Simulation summary

formula, symmetry, functional, remark, result
Cr₈PaSn₈As₇O₄₈, "Cmm2, no. 35", r²SCAN+U, the magnetic order is undecided, magnetic moment 0.00 μB per formula unit
NaH₂AsO₄·H₂O, "P2₁/m, no. 11", r²SCAN+rVV10, -, net moment per formula unit 0.00 μB
PdGe₂O₆, "P4₂/mnm, no. 136", r2SCAN, -, total spin moment per formula unit 0.00 μB
Pt₂Br₃F₅, "P2/c, no. 13", r²SCAN+rVV10, -, net moment 0.00 μB/formula unit
CaY₂ThTe₆, "P2₁/m, no. 11", r²SCAN+rVV10, -, magnetic moment per formula unit 0.00 μB
gupeiite (triiron silicide), -, PBE, -, magnetic moment 4.99 μB per formula unit
VMnAs, Amm2, r2SCAN, -, magnetic moment 0.22 μB/formula unit
LaRh₃Si₂, "Imma, no. 74", r²SCAN+rVV10, -, magnetic moment 0.00 μB per formula unit
RhSnS, P21/c, r²SCAN+rVV10, -, total spin moment 0.00 μB/formula unit
NiFe, "R3̄m, no. 166", PBE, -, magnetic moment 3.23 μB/formula unit
Ge₂WO₅, "Cc, no. 9", r²SCAN+rVV10, -, magnetic moment per formula unit 0.00 μB
SrPbRu₂O₆, "I4̄2m, no. 121", PBEsol, another spin order may be lower, total spin moment 3.00 μB per formula unit